{"compound": "cadmium mercury zinc sulfide Cd2Hg2ZnS5", "space_group": "Cm", "method": "PET-MAD-S 1.6 (machine-learned potential)", "softest optical mode frequency at q = 0 (negative if unstable) [cm^-1]": 21.00}